Simulation summary

Ba$_2$HfPtO$_6$ [Fm$\bar{3}$m] | r²SCAN | lowest ω$_{opt}$(Γ) (< 0 if imaginary) 120.7 cm^-1 | lattice thermal conductivity at 300 K, averaged over x, y and z 9.279 W/mK | average lattice thermal conductivity of the isotopically pure crystal at 300 K 9.334 W/mK
CaMgS2 [Cmcm], (001) surface, 10.9 Å film | r²SCAN | surface ionization potential 5.4 eV
Al5Sb3Te3 [Pmm2], electrons | r2SCAN with spin–orbit coupling | (PF/τ)_max (300 K, abs(S) ≥ 100 μV/K) 15 ×10¹⁰ W/(m K² s)
Bi$_4$GeTe$_7$ [P$\bar{3}$m1], holes | HSE06 with spin–orbit coupling | Seebeck coefficient at 300 K and a carrier concentration of 1e+18 cm⁻³ 33 uV/K | Seebeck coefficient at 300 K and a carrier concentration of 1e+19 cm⁻³ 151 uV/K | Seebeck coefficient at 300 K and a carrier concentration of 1e+20 cm⁻³ 120 uV/K
Tl$_3$VSe$_4$ [I$\bar{4}$3m] | r2SCAN with spin–orbit coupling | intrinsic Seebeck coefficient at 900 K with DOS scattering 349 uV/K
Sr$_2$PtNpO$_6$ [C2/m] | r²SCAN | electron mass parallel to the b-axis 1.2 m_0 | electron effective mass along c 1.3 m_0
Ca2ZrO4 [Pbam] | r²SCAN | lowest ω$_{opt}$(Γ) (< 0 if imaginary) 102.5 cm^-1 | ε$_∞$ (isotropic average) 3.829 | long-wavelength refractive index n$_∞$ averaged over polarisation directions 1.957
NaCl-type lanthanum monophosphide | r2SCAN+rVV10 | bulk modulus B 78 GPa; vs experimental value: bulk modulus = 67 GPa
SrCa$_2$Sc$_6$O$_{12}$ [P$\bar{3}$] | r²SCAN | ⟨V$_{Bader}$⟩(Sr) 17.0 Å3 | ⟨V$_{Bader}$⟩(Ca) 11.1 Å3 | ⟨V$_{Bader}$⟩(Sc) 8.4 Å3 | ⟨V$_{Bader}$⟩(O) 13.7 Å3
Au (111) on a LiF (001) substrate | r2SCAN+rVV10 with HSE06 band edges | φ$_{Bn}$ 7.14 eV
V$_3$Mn$_4$Ga [R$\bar{3}$m] | r²SCAN (remark: doubtful) | computed electronic band gap 0.0 eV
C$_{16}$H$_{13}$N$_3$ [P$\bar{1}$] | r2SCAN+rVV10 | bulk modulus divided by modulus of rigidity 2.16 | longitudinal wave velocity 3.82 km/s | transverse wave speed c$_T$ 2.05 km/s | average sound velocity 2.28 km/s | Debye characteristic temperature 326 K | glass limit of κ$_{lat}$ 1.0 W/mK